Simulation summary

InAlAs$_{2}$ (001)/Pd$_{5}$In$_{3}$ interface by r2SCAN meta-GGA => interface energy 0.82 J/m²
Si (100)/ErSi interface, with Mg segregation by r2SCAN meta-GGA => interface energy 0.92 J/m²
GaN (10-10)/WIr interface by r2SCAN meta-GGA => interface energy 2.30 J/m²
ZnTe (110)/Ag interface by r2SCAN meta-GGA => interface energy 0.665 J/m²
GaN (000-1)/ScNiSi interface by r2SCAN meta-GGA => interface energy 1.23 J/m²
CdZnTe$_{2}$ (110)/PtSn$_{4}$ interface by r2SCAN meta-GGA => interface energy 0.54 J/m²
TiNi3 on β-Ga2O3(-201) by r2SCAN meta-GGA => interface energy -0.44 J/m²
GaN (000-1)/TiS interface by r2SCAN meta-GGA => interface energy -0.05 J/m²
ZnO (0001)/LaSn$_{3}$ interface by r2SCAN meta-GGA => interface energy -1.11 J/m²
InGaP$_{2}$ (001)/CaAl$_{2}$ interface by r2SCAN meta-GGA => interface energy -0.20 J/m²
ZnS (110)/RuAl interface by r2SCAN meta-GGA => interface energy 1.08 J/m²
AlSb (001)/TiRu interface by r2SCAN meta-GGA => interface energy 0.58 J/m²
Si (111)/Cu interface by r2SCAN meta-GGA => interface energy 0.70 J/m²
GaP (100)/Eu interface by r2SCAN meta-GGA => interface energy -2.84 J/m²
AlN (000-1)/Hf$_{5}$Si$_{3}$ interface by r2SCAN meta-GGA => interface energy 2.08 J/m²
AlN (0001)/TaNi$_{2}$ interface by r2SCAN meta-GGA => interface energy 2.37 J/m²
Si (100)/Ru$_{2}$Si interface, with Pd segregation by r2SCAN meta-GGA => interface energy -0.34 J/m²
Ta3B4 on SiGe(001) by r2SCAN meta-GGA => interface energy 1.62 J/m²
ZnO (10-10)/Nb$_{3}$Au$_{2}$ interface by r2SCAN meta-GGA => interface energy 0.70 J/m²
AlGaN$_{2}$ (000-1)/Ti$_{3}$SiC$_{2}$ interface by r2SCAN meta-GGA => interface energy -1.23 J/m²
AlN (10-10)/Hf$_{2}$Pd interface by r2SCAN meta-GGA => interface energy 1.35 J/m²
TaSi2 on InAlAs2(110) by r2SCAN meta-GGA => interface energy 1.69 J/m²
GaAs (100)/TaRh$_{3}$ interface by r2SCAN meta-GGA => interface energy 0.71 J/m²
Ge (100)/Ti$_{2}$Ga interface by r2SCAN meta-GGA => interface energy 0.39 J/m²
HfSi on Si(001), with segregated Al by r2SCAN meta-GGA => interface energy 1.75 J/m²